Simulation summary

O3-NaRhO2 (space group R-3m) / PET-OMAD-S (machine-learned potential) (remark: without LO-TO splitting) / highest-frequency Γ mode without LO–TO splitting: 511 cm⁻¹
Ca<sub>2</sub>AcPd (space group Pnma) / r2SCAN meta-GGA / ΔE<sub>f</sub>: -0.4 eV atom⁻¹
D022 titanium trialuminide, at 3 GPa / PET-OMAD-S (machine-learned potential) / mean atomic volume: 15 Å3/atom
barium chlorite (space group C2/m) / r2SCAN+rVV10 / mean atomic volume: 17 Å3/atom
Z-phase CrNbN, nonmagnetic calculation / r2SCAN meta-GGA / mass density: 7.92 g/cc / cohesive energy per atom: 5.71 eV atom⁻¹ / DOS(E<sub>F</sub>): 0.368 per eV per atom
tin(IV) pyrophosphate (space group R-3) / G0W0 from r2SCAN, before the exciton / calculated QP gap E<sub>g</sub> (G₀W₀, no e–h interaction): 8.02 eV
Ba<sub>2</sub>PI (space group R-3m) / HSE06 hybrid DFT / magnetic moment per atom: 0.0 Bohr magnetons per atom
Ti<sub>2</sub>P<sub>3</sub> (space group R-3m) / a learned potential, on a structure that the potential relaxed and DFT didn't / MLIP-relaxed volume (no DFT relaxation): 15.25 Å3/atom / MLIP formation energy (MLIP-relaxed structure, no DFT relaxation): -0.820 eV atom⁻¹ / energy relative to competing phases from a machine-learning potential, on a geometry optimized with the potential but not with DFT: 176 meV atom⁻¹
YPdP (space group P63/mmc) / r2SCAN meta-GGA / magnetic moment per atom: 0.0 Bohr magnetons per atom
Re<sub>3</sub>As (space group Pm-3n), nonmagnetic calculation / GGA-PBE / mass density: 17.30 g/cc / cohesive energy per atom: 5.84 eV atom⁻¹ / DOS(E<sub>F</sub>): 1.05 per eV per atom
Cs<sub>3</sub>AlBrCl<sub>5</sub> (space group F-43m) / r2SCAN meta-GGA / bulk modulus: 15 GPa
bismuth zinc oxyborate (space group P-42<sub>1</sub>m) / r2SCAN+rVV10 / mass density: 7.50 g/cc / E<sub>compound</sub> − E<sub>competing</sub> phases: 1 meV atom⁻¹ / cohesive energy per atom: 5.26 eV atom⁻¹ [expt.: Bi2ZnB2O7 (orthorhombic, Pba2): density 7.036 g/cm³ (single crystal)]
ordered In<sub>0.5</sub>Ga<sub>0.5</sub>Se (space group R3m), two-dimensional crystal, 2 layers thick / GGA-PBE / calculated minimum direct energy gap: 1.110 eV
ordered AlP<sub>0.5</sub>As<sub>0.5</sub> (space group P3m1) / GW (G0W0 from PBE) / calculated bandgap energy: 2.4 eV
Sr<sub>2</sub>ScOsO<sub>6</sub> (space group C2/m) / r2SCAN meta-GGA / μ_0M_s: 0.00 T / magnetic energy difference ΔE = E<sub>other</sub> − E<sub>FM</sub> (lowest-energy other order): -84 meV per magnetic atom
Er4ReHO3(C2O4)2(HPO3)3·8H2O (space group P1) / HSE06 hybrid DFT (remark: 4f levels left out) / calculated bandgap energy: 2.4 eV
Ca<sub>3</sub>Cu<sub>2</sub>S<sub>2</sub>F<sub>4</sub> (space group I4/mmm) / HSE06 hybrid DFT / calculated bandgap energy: 3.0 eV
barium triselenide (space group P-42<sub>1</sub>m) / GGA-PBEsol / bulk modulus: 36 GPa
Ti3Cr3BP2 (space group P-62m) / r2SCAN meta-GGA / ΔE<sub>f</sub>: -0.8 eV atom⁻¹
MnGeN2 (space group Pna21) / r2SCAN+rVV10 / max. atomic moment: 3.84 μ_B / μ_0M_s: 0.00 T / magnetic energy difference ΔE = E<sub>other</sub> − E<sub>FM</sub> (lowest-energy other order): -236 meV per magnetic atom [expt.: ordered moment 3.5 μB (for Mn, 298 K)]
Fe<sub>3</sub>TiO<sub>6</sub> (space group P1) / r2SCAN+U / magnetic moment per atom: 0.9 Bohr magnetons per atom
Ca<sub>6</sub>NiCdSn (space group Immm) / r2SCAN meta-GGA / mass density: 3.22 g/cc / E<sub>compound</sub> − E<sub>competing</sub> phases: 62 meV atom⁻¹ / cohesive energy per atom: 2.69 eV atom⁻¹ / DOS(E<sub>F</sub>): 0.52 per eV per atom
C54 titanium disilicide / GGA-PBEsol / maximum distance from Si to its first-shell neighbors: 2.767 Å
Ra2ZnTeO6 (space group Fm-3m) / HSE06 hybrid DFT / calculated bandgap energy: 2.2 eV